Calculated properties

| crystal | symmetry | functional | result |
|---|---|---|---|
| Cs3Sr2I2Cl5 | I4/mmm | r²SCAN shifted to the HSE06 gap + spin-orbit coupling | long-wavelength index of refraction 1.68; ε_inf 2.84; n at 589 nm 1.71; Δn (long-wavelength limit) 0.018; birefringence at 589 nm 0.020; Abbe number 34 |
| Sb4Se3 | R-3m, no. 166 | rev-vdW-DF2 | Hill shear modulus 21.99 GPa; E_VRH 55.52 GPa; C11 82.74 GPa; C12 26.70 GPa; C13 27.28 GPa; C33 42.05 GPa |